| Compound | Space group | System | Method | Remark | Result |
|---|---|---|---|---|---|
| MnV₅O₁₂ | C2 | - | r2SCAN+U | - | mean atoms-in-molecules (AIM) basin volume for Mn 9.7 Å³; mean atoms-in-molecules (AIM) basin volume for V 7.8 Å³; mean atoms-in-molecules (AIM) basin volume for O 16.1 Å³ |
| In2Se | Pnnm | (010) surface, ending in half a plane of In over Se, In, In, Se, In, In, Se, In, In, Se and 2 In | r2SCAN+rVV10 | - | vacuum work function 4.09 eV |
| K2AgSb3O9 | No. 201 | holmium on the silver site, at the defect's most favorable μ limit | r2SCAN with HSE06 band edges | further charges may be stable | formation energy in the +2 charge state with the Fermi level at the valence band maximum -1.35 eV; formation energy in the 0 charge state with the Fermi level at the valence band maximum 4.22 eV |
| Hf5Te4 | I4/m | dilute Ni solute | r2SCAN meta-GGA | it replaces Hf | enthalpy of solution at saturation 1.26 eV; ΔV -7.8 Å³ per solute atom |
| PbFCl-type LaSeF | P4/nmm | - | r2SCAN meta-GGA | - | frequency of the lowest Γ-point optical mode (negative values denote imaginary frequencies) 83.83 cm-1; average κ_L at 300 K 4.098 W/m·K; κ_L perpendicular to c at 300 K 4.313 W/m·K; κ_L,c(300 K) 3.667 W/m·K; isotropic average of the lattice thermal conductivity tensor at 300 K in the absence of isotopic disorder 4.135 W/m·K |
| Rb₄K₈SbAsBi₂ | Imm2 | pressurized to 1 GPa | DFT (PBEsol) | - | volume 40.9 Å^3/atom |
| CaCuSb | P63/mmc | holes | r2SCAN+SOC | The undoped crystal's own electrons and holes change the coefficient by 10 μV/K or more up to 10¹⁹ per cm³ at 300 K, up to 10²⁰ at 600 K and up to 10²⁰ at 900 K, and the second set's often at heavier doping and lower temperature too. Those values, of which some even have their sign reversed, hang on the overlap, and on giving electrons and holes the same relaxation time. r2SCAN can close a real gap. HSE06 gives these bands a gap of 0.11 eV | Seebeck coefficient S at T = 900 K and doping concentration 1e+18 cm⁻³ -9 μV/K; Seebeck coefficient S at T = 900 K and doping concentration 1e+19 cm⁻³ -3 μV/K; Seebeck coefficient S at T = 900 K and doping concentration 1e+20 cm⁻³ 49 μV/K |
| NaLiWS₄ | Cmcm | - | r2SCAN+rVV10 | - | nearest-neighbour W–S distance 2.18 Å; nearest-neighbour Li–S distance 2.46 Å; nearest-neighbour Na–S distance 2.83 Å |
| NaCu(SO₄)F(1 1 0) surface | C2/c | O termination above Na | r2SCAN meta-GGA | - | Cu magnetic moment (topmost sites, within atomic spheres) 0.71 Bohr magnetons |
| BaPdTe | I4₁md | F_Te center, under the most favorable growth conditions for the defect | r2SCAN+rVV10 with HSE06 band edges | - | formation energy in the +1 charge state with the Fermi level at the valence band maximum 2.19 eV; formation energy in the 0 charge state with the Fermi level at the valence band maximum 3.09 eV |
| BaU2O6 | Pbcn | - | r2SCAN+U | - | density ρ 7.78 g/cm^3; E_hull (compound itself excluded from the hull) 56 meV/atom |
| Cu3N | Pm-3m | Dy on Cu's site | HSE06 hybrid DFT | further charges may be stable; 4f levels left out | (1+/2+) defect level above the top of the valence band 0.79 eV; (1+/2+) defect level below the bottom of the conduction band 0.07 eV; (0/1+) defect level above the top of the valence band 0.85 eV; (0/1+) defect level below the bottom of the conduction band 0.02 eV |
| ZrCoGe₂ | P4/nmm | - | HSE06 hybrid DFT | - | theoretical band gap 0.00 eV |
| BaVO₃ | C222₁ | - | r2SCAN+U | - | valence-band effective DOS at 300 K 6.5e+19 per cm³; valence-band separation E_v1 − E_v2 within the VBM spin channel 0.00 eV; energy separation between the spin-up and spin-down valence-band maxima 1.49 eV |
| KMo₃Se₃ | P6₃/m | p-type carriers | r2SCAN+SOC | The undoped crystal's own electrons and holes change the coefficient by 10 μV/K or more up to 10²⁰ per cm³ at 300 K, up to 10²⁰ at 600 K and up to 10²⁰ at 900 K, and the second set's often at heavier doping and lower temperature too. Those values, of which some even have their sign reversed, hang on the overlap, and on giving electrons and holes the same relaxation time. r2SCAN can close a real gap. HSE06 gives these bands no gap | Seebeck coefficient S at T = 900 K and doping concentration 1e+18 cm⁻³ -7 μV/K; Seebeck coefficient S at T = 900 K and doping concentration 1e+19 cm⁻³ -7 μV/K; Seebeck coefficient S at T = 900 K and doping concentration 1e+20 cm⁻³ -9 μV/K |
| K(NH3)2NH2 | C2221 | (010) surface, ending in 2 H over 2 N | r2SCAN+rVV10 | - | surface energy per unit area 0.21 J m⁻² |
| Pb₆H₁₈F₂N₂Pd | C2/m | - | r2SCAN+rVV10+SOC | - | volume 15.2 Å^3/atom |
| Sc₅MgSn₃ | P6₃/mcm | - | r2SCAN meta-GGA | - | nearest-neighbour Sc–Sn distance 2.93 Å; nearest-neighbour Sc–Mg distance 3.01 Å; shortest Sc–Sc distance 3.09 Å |
| Rb2H2Cl3F | Fmm2 | - | HSE06 hybrid DFT | - | theoretical lowest direct bandgap 6.16 eV; theoretical SOC-corrected band gap 6.16 eV |
| Gd₂W₃O₁₂ | Pbcn | - | r2SCAN meta-GGA | - | electron DOS mass m_de 4.5 m₀; effective density of states for electrons at T = 300 K 2.4e+20 per cm³; ΔE to next CB (same spin) 0.00 eV; effective mass of a hole (m*_h) 30 m₀; m*_DOS,h 16 m₀; valence-band effective DOS at 300 K 1.6e+21 per cm³ |
| amorphous Zn41In38Sn21 oxide | - | - | r2SCAN+rVV10 | a learned potential made the glass | specific heat capacity in the harmonic approximation at 100 K 0.184 J/(g K); specific heat capacity in the harmonic approximation at 150 K 0.265 J/(g K); specific heat capacity in the harmonic approximation at 200 K 0.326 J/(g K); specific heat capacity in the harmonic approximation at 250 K 0.371 J/(g K); specific heat capacity in the harmonic approximation at 300 K 0.402 J/(g K); specific heat capacity in the harmonic approximation at 400 K 0.441 J/(g K) |
| Zr₄PtCu | I422 | - | r2SCAN meta-GGA | - | nearest-neighbour Pt–Cu distance 2.64 Å; nearest-neighbour Zr–Cu distance 2.84 Å |
| Sc₄RuPt₃ | P4/mmm | - | r2SCAN meta-GGA | - | EFG V_zz (Ru) 5.18 ×10²¹ V/m²; quadrupole asymmetry parameter for ruthenium 0.00; magnitude of C_Q(Ru) 57.7 MHz; highest nuclear quadrupole resonance frequency of ruthenium 17.3 MHz |
| FeTeS | Pmn2₁ | - | r2SCAN shifted to the HSE06 gap | - | refractive index for 589 nm light polarised parallel to the a-axis 4.57; index of refraction along b at a wavelength of 589 nm 5.02; refractive index at 589 nm for light polarized along c 5.31 |